Simulation summary

GFN1-xTB (tight binding) predicts that In₂Ga₃Al₃As₈ (P3m1, No. 156) (P3m1 atomic arrangement with 30% mixed pairs) has an energy relative to the P3m1 ordering with 20% unlike pairs of 17.17 meV/atom.